formula; symmetry; case; functional; remark; result
monoclinic HfTi3Ge2Si6; C2; As replacing Ge (10-fold site), 1 in 6; LDA; doubtful: it includes the strain energy of another functional's geometry; substitution energy -0.34 eV
rutile SnO2; P42/mnm; Mg on Sn's site; HSE06; -; "charge-state transition level (−/2−) referenced to the VBM 1.27 eV; charge-state transition level (−/2−) under the CBM 1.57 eV"
orthorhombic antimony triselenide (Sb2Se3); Fdd2; p-type transport; HSE06+SOC; -; "largest ratio of power factor to scattering time at 300 K 19 ×10¹⁰ W/(m K² s); largest ratio of power factor to scattering time at 600 K 51 ×10¹⁰ W/(m K² s); largest ratio of power factor to scattering time at 900 K 74 ×10¹⁰ W/(m K² s)"
monoclinic Ba2CdAl2O6; C2/m; -; r2SCAN; -; "wavenumber of the lowest-lying optical phonon at the Brillouin zone centre (negative if imaginary) 16.02 cm-1; mean clamped-ion dielectric constant 3.648; n_avg (long-wavelength limit, mean over directions) 1.910"
triclinic SrCa7Mn5Ti3O22; P1; -; r2SCAN+U; -; "electron density-of-states effective mass 1.1 m₀; effective conduction band density of states (300 K) 2.7e+19 cm⁻³; energy of the next same-spin conduction band above the lowest conduction band 0.34 eV; absolute energy difference between the majority- and minority-spin conduction band edges 1.06 eV; effective mass of holes 3.3 m₀; hole density-of-states effective mass 2.0 m₀"
calcium iodide (0001) grown on K2HgO2(001); -; -; r2SCAN+rVV10; -; "W_sep 0.180 J/m2; shortest nearest-neighbour distance across the interface 3.57 angstrom; dipole potential step across the interface 0.288 eV"
tetragonal CH3CeO7S; P41; -; r2SCAN+U; -; "E_hull 42 meV atom⁻¹; mass density 3.46 g cm⁻³"
monoclinic CsVOBr2Cl2; C2; -; r2SCAN+D3(BJ)-ATM; doubtful; CBM effective mass 4.76 m₀
monoclinic thionyl fluoride (SOF2); P21/c; -; r2SCAN+rVV10; -; E(VB) − E(VB−1) 0.00 eV
Bi7Ta3O18; P1; self-trapped electron; r2SCAN; -; "self-trapping energy 0.36 eV; trap level below the conduction band edge 1.60 eV; strain energy of the distorted lattice 1.24 eV"
hexagonal lanthanum(III) hydroxide; -; -; r2SCAN shifted to the HSE06 gap; -; "photon energy at which the direct absorption coefficient reaches 1 μm⁻¹ 5.46 eV; calculated absorption edge offset above Eg 0.05 eV; photon energy at which the direct absorption coefficient reaches 10 μm⁻¹ 6.81 eV; absorption coefficient at 589 nm from direct transitions 0.00 per μm; maximum theoretical PV efficiency for a 0.5-micrometer-thick absorber (direct absorption only) 0.0 %"
tetragonal ScHf4N4; I4/m; -; r2SCAN; -; resistivity × MFP, worst axis 17.6 ×10⁻¹⁶ Ω m²
TaCo4Rh; F-43m; -; r2SCAN; metallic, and in good metals electrons carry most of the heat; "K/μ 3.01; longitudinal sound velocity vL 5.35 km s⁻¹; transverse sound velocity 2.57 km s⁻¹; Debye velocity 2.88 km s⁻¹; T_Debye 372 K; minimum lattice thermal conductivity 1.1 W/(m·K)"
orthorhombic Y4SbS2; Cmcm; Sb-121 Mossbauer data; r2SCAN; -; "chemical isomer shift of antimony with respect to InSb 1.63 mm/s; quadrupolar coupling constant at the Sb nucleus 6.18 mm/s; principal EFG component Vzz at the Sb site -14.1 ×10²¹ V/m²; EFG asymmetry (Sb) 0.78"
tetragonal NaHoCr2O8; I-4m2; -; r2SCAN shifted to the HSE06 gap; -; "zero-frequency electronic refractive index 2.11; high-frequency relative permittivity 4.44; real refractive index (589 nm) 2.20; double refraction at long wavelengths 0.122; optical birefringence at 589 nm 0.131; Abbe number (νd) 15"
cubic Zn8Se7S; F-43m; -; r2SCAN+rVV10; -; cell volume per atom 22.0 A^3/atom
monoclinic Sr4BiI5; C2/m; Te replacing Bi; HSE06; -; "charge-state transition level (+/0) referenced to the VBM 1.88 eV; charge-state transition level (+/0) under the CBM 0.11 eV"
GeSi7; R-3m; -; r2SCAN+rVV10; -; total magnetic moment per atom 0.00 Bohr magnetons per atom
FrLi2H3; Cmcm; -; r2SCAN; -; "principal EFG component Vzz at the Fr site 1.49 ×10²¹ V/m²; EFG asymmetry (Fr) 0.73; principal EFG component Vzz at the Li site 0.21 ×10²¹ V/m²; EFG asymmetry (Li) 0.88; absolute value of the nuclear quadrupole coupling constant of lithium 0.203 MHz; highest pure quadrupole resonance frequency of lithium 0.114 MHz"
tetragonal SrAl2Te4; P4/nbm; -; r2SCAN+rVV10 shifted to the HSE06 gap; -; "calculated absorption edge offset above Eg 0.89 eV; photon energy at which the direct absorption coefficient reaches 10 μm⁻¹ 3.40 eV; absorption coefficient at 589 nm from direct transitions 0.00 per μm; maximum theoretical PV efficiency for a 0.5-micrometer-thick absorber (direct absorption only) 4.1 %"
orthorhombic Li2AgSb; Amm2; -; PBEsol; -; formation enthalpy -0.16 eV atom⁻¹
antiperovskite Nd3InC(100) surface; -; -; r2SCAN; -; γ_surf 0.94 J/m2
rhombohedral silicon oxide phosphate (Si5O(PO4)6); R-3; F replacing O, site 18f at 0.06 0.21 0.96; r2SCAN with HSE06 band edges; -; "charge-state transition level (+/−) referenced to the VBM 4.83 eV; charge-state transition level (+/−) under the CBM 3.01 eV"
monoclinic Ti8Os8P8H; Pm; no spin; r2SCAN; -; cell volume per atom 13.4 A^3/atom